crystal  space group  method  result
LuPd2Si  Pnma  r2SCAN  colour CIELAB (L*) 77; colour CIELAB (a*) 0.00; colour CIELAB (b*) 4; colour CIELAB (C*) 4
Rb4NaCd3F12  Im-3m  r2SCAN  colour CIELAB (L*) 21; colour CIELAB (a*) -8; colour CIELAB (b*) 16; colour CIELAB (C*) 18
EuBe13  Fm-3c  r2SCAN  colour CIELAB (L*) 77; colour CIELAB (a*) 0.00; colour CIELAB (b*) 7; colour CIELAB (C*) 7
Ti8ON4  P-4m2  r2SCAN  colour CIELAB (L*) 79; colour CIELAB (a*) 1; colour CIELAB (b*) 2; colour CIELAB (C*) 3
Ti4CrMn5  P4/mmm  r2SCAN  colour CIELAB (L*) 73; colour CIELAB (a*) 2; colour CIELAB (b*) -1; colour CIELAB (C*) 2
ScZrRu  Cmcm  r2SCAN  colour CIELAB (L*) 79; colour CIELAB (a*) 0.00; colour CIELAB (b*) 3; colour CIELAB (C*) 3
MgPt2Al5  Immm  r2SCAN  colour CIELAB (L*) 82; colour CIELAB (a*) 2; colour CIELAB (b*) 4; colour CIELAB (C*) 4
Pd3Au8  C2/m  r2SCAN  colour CIELAB (L*) 80; colour CIELAB (a*) 2; colour CIELAB (b*) 4; colour CIELAB (C*) 5
TaNb6Pd  I4/mmm  r2SCAN  colour CIELAB (L*) 86; colour CIELAB (a*) -2; colour CIELAB (b*) 5; colour CIELAB (C*) 6
Sc3SbPO  P21/m  r2SCAN  colour CIELAB (L*) 67; colour CIELAB (a*) -3; colour CIELAB (b*) -2; colour CIELAB (C*) 4
Ta4AlSiC2  P-6m2  r2SCAN  colour CIELAB (L*) 77; colour CIELAB (a*) 4; colour CIELAB (b*) 10; colour CIELAB (C*) 11
Sc2Ru2Ga  P4/mbm  r2SCAN  colour CIELAB (L*) 79; colour CIELAB (a*) 1; colour CIELAB (b*) 2; colour CIELAB (C*) 2
RbCoOsP2  I-4m2  r2SCAN  colour CIELAB (L*) 72; colour CIELAB (a*) -5; colour CIELAB (b*) 3; colour CIELAB (C*) 5
CrFeRuGe  F-43m  r2SCAN  colour CIELAB (L*) 80; colour CIELAB (a*) 1; colour CIELAB (b*) 1; colour CIELAB (C*) 1
Ba2Ag3In2  Cmcm  r2SCAN  colour CIELAB (L*) 79; colour CIELAB (a*) -1; colour CIELAB (b*) -1; colour CIELAB (C*) 1
Y4Ni2Zn5  P2/m  r2SCAN  colour CIELAB (L*) 82; colour CIELAB (a*) -1; colour CIELAB (b*) 10; colour CIELAB (C*) 10
CoRhAs  Pnma  r2SCAN  colour CIELAB (L*) 75; colour CIELAB (b*) 0.00; colour CIELAB (C*) 1
Sr2Pt3AgGe4  P-4m2  r2SCAN  colour CIELAB (L*) 81; colour CIELAB (a*) 2; colour CIELAB (b*) 12; colour CIELAB (C*) 12
BaMgRhZn2  P4/mmm  r2SCAN  colour CIELAB (L*) 68; colour CIELAB (a*) -3; colour CIELAB (b*) 3; colour CIELAB (C*) 4
NbPd5Zn  P4/mmm  r2SCAN  colour CIELAB (L*) 83; colour CIELAB (a*) 2; colour CIELAB (b*) -1; colour CIELAB (C*) 2
Zr2NbRu5Si2  P4/mbm  r2SCAN  colour CIELAB (L*) 79; colour CIELAB (a*) 0.00; colour CIELAB (b*) -1; colour CIELAB (C*) 1
MnRhZn2  I4/mmm  r2SCAN  colour CIELAB (L*) 79; colour CIELAB (a*) -7; colour CIELAB (b*) 1; colour CIELAB (C*) 7
SrAu3Ga3  Pmmn  r2SCAN  colour CIELAB (L*) 82; colour CIELAB (a*) 4; colour CIELAB (b*) 4; colour CIELAB (C*) 6
Y2AuGa3  P3m1  r2SCAN  colour CIELAB (L*) 82; colour CIELAB (a*) -3; colour CIELAB (b*) 5; colour CIELAB (C*) 6